Computed values

Compound, Symmetry, System, Theory, Remark, Result
Pu3KCs4O12, #71, -, r²SCAN, -, d_NN(Pu–O) 1.82 Å; d_NN(K–O) 2.62 Å; d_NN(Cs–O) 3.16 Å
Li4NBr, R-3m, -, HSE, -, "calculated smallest direct band-gap energy E_g,dir 2.93 eV; calculated band gap with SOC 2.77 eV"
AuPd6Pu, #123, -, r²SCAN, -, abs(m_spin) on Pu (SOC) 3.88 μ_B
ThCuRbS3, #63, -, r²SCAN+rVV10, -, average frequency weighted by the Rb partial VDOS 76 cm⁻¹; average frequency weighted by the Cu partial VDOS 114 cm⁻¹; average frequency weighted by the Th partial VDOS 104 cm⁻¹; average frequency weighted by the S partial VDOS 232 cm⁻¹
Ir12Th4Cs5Si8B4, #65, -, r²SCAN+rVV10, -, theoretical density 7.97 g/cm^3; energy relative to the most stable decomposition products 60 meV atom⁻¹; cohesive energy 6.33 eV/atom; total DOS at the Fermi energy 0.37 per eV per atom
PtCs2Cl2Br2, #25, "Se_Br center, 1 out of 8", r²SCAN+D3(BJ), -, calculated occupied-unoccupied gap 0.483 eV
IrSb, #216, -, LDA, -, N(E) within ~0.2 eV of E_F 0.565 states/eV per atom; average Fermi velocity 7.618 10⁵ m/s; energy relative to the P63/mmc phase 517.1 meV atom⁻¹
Y6TeO12, #148, -, r²SCAN+rVV10, -, calculated E_gap 3.67 eV
AlAuHf, #216, -, HSE, -, calculated E_g^dir 1.156 eV
TiSe2/1L MoSSe (Se side down) junction, -, -, r²SCAN+rVV10, -, W_ad (unrelaxed) 0.285 J/m2; interlayer spacing at the contact 3.461 Å; contact work function 5.519 eV; vacuum level shift on adding the 2D layer 0.545 eV
Ti2Se, #194, -, MACE-MPA-0 (machine-learned potential), -, lowest zone-center optical phonon frequency (negative if imaginary) 79.36 cm⁻¹
Zr2Ta3CN4, #156, -, GGA-PBEsol, -, lowest zone-center optical phonon frequency (negative if imaginary) 64.86 cm⁻¹; phonon-limited basal-plane resistivity at room temperature 27.18 μΩ·cm; phonon-induced electrical resistivity in the c direction at room temperature 248.0 μΩ·cm; electron-phonon coupling strength λ 0.478; conduction-electron mean free path at room temperature 3.540 nm
Li2BeSiSe4, I-4, -, r²SCAN shifted to the HSE06 gap, -, refractive index extrapolated to infinite wavelength 2.27; clamped-ion dielectric permittivity ε(∞) 5.14; n(589 nm) 2.37; static electronic birefringence 0.012; birefringence (λ = 589 nm) 0.020; Abbe coefficient 18
Nb4Ta2C3As3, #15, -, r²SCAN, -, d_NN(Ta–C) 2.20 Å; d_NN(Nb–C) 2.24 Å; d_NN(Nb–As) 2.66 Å
Rb2BiWO8P, #73, -, r²SCAN, -, conduction-band Fröhlich electron–phonon coupling constant 8.09; effective LO phonon energy ħω_LO 40 meV
Rh5Sc2B2Sb, #127, -, r²SCAN, -, maximum ρλ over the transport axes 56.8 ×10⁻¹⁶ Ω m²
C20H26O16Zn2(1-10) slab, #2, "top layer O (out of ZnC3HO2), then H, C, O, ZnC3HO (out of ZnC3HO2) and CO", r²SCAN+rVV10, -, specific surface energy 0.27 J/m2
Cu2YDyO2Se2, #99, -, r²SCAN shifted to the HSE06 gap, 4f levels left out, "calculated onset–gap separation (E_onset − E_gap) 0.05 eV; direct absorption onset at α = 10 μm⁻¹ 3.48 eV; direct absorption coefficient at 589 nm 0.00 per μm; ideal solar cell efficiency η (thickness L = 0.5 μm, direct absorption) 12.4 %"
Li6SbAs, P4/nmm, 2 + 2 superlattice, PET-MAD-S 1.6+D3(BJ) (machine-learned potential), -, V/N 15.2 Å³/atom
CaZrO3(001)–Ag(111) interface, -, -, r²SCAN+rVV10, this method failed a lab check: a work of adhesion's change between two substrates, work of interfacial separation per unit area 0.810 J/m2; W_adh (upper limit 2 × metal surface energy) 0.813 J/m2; angle of contact 110 deg
orthorhombic perovskite NbSrO3, -, -, r²SCAN, without LO-TO splitting, ω_max(Γ) 727 cm⁻¹
Al5Fe3, #123, -, PET-OMat-S (machine-learned potential), -, V/N 12.5 Å³/atom
Pm-3m RuAl(110) on Pnma YCrO3(100), -, -, r²SCAN+rVV10, -, d_min (film–substrate) 1.91 Å; potential step due to the interface dipole 1.30 eV
AlB2-type ScB2, #191, -, GGA-PBE, -, elastic stiffness constant C33 373 GPa; elastic stiffness constant C44 183 GPa; elastic stiffness constant C66 224 GPa
V2Nb, #227, -, PET-OMat-S (machine-learned potential), -, bulk modulus B 168 GPa
TiAl4O8, #12, "V_O center, lattice site 4i, frac. coords [0.36, 0, 0.54]", r²SCAN with HSE06 band edges, further charges may be stable, (2+/+) CTL above the VBM 3.19 eV; (2+/+) CTL below the CBM 0.98 eV
VNbCa2O6, #14, -, r²SCAN+U, -, energy above the convex hull 0.0 meV atom⁻¹; theoretical density 4.57 g/cm^3
Zr6PdAl, I4/mmm, -, r²SCAN, -, unscreened free-carrier plasma energy ħω_p 3.13 eV; lowest bare plasma energy over all polarisations 2.54 eV; position of the lowest plasmon resonance 16.03 eV; LSPR quality factor −ε′/ε″ (λ = 633 nm) 0.25; α_s (opaque sample) 37 %; visible light transmission (VLT) through a 10 nm film 23 %
ZrZnN2(210) slab, #33, -, r²SCAN, may be polar, specific surface energy 1.72 J/m2
Mg7SiN6, #72, valence-band holes, r²SCAN+SOC, -, "S (300 K, doping 1e+18 cm⁻³) 526 μV K⁻¹; S (300 K, doping 1e+19 cm⁻³) 330 μV K⁻¹; S (300 K, doping 1e+20 cm⁻³) 153 μV K⁻¹; S (300 K, doping 1e+21 cm⁻³) 71 μV K⁻¹"
AuNaSe, #67, -, N12, without LO-TO splitting, ω_max(Γ) 237 cm⁻¹
BiBa6Se4(130) slab, #63, "top layer half a layer of BaBi, then Ba", r²SCAN+rVV10, -, azimuthally averaged tensile surface stress 0.3 N/m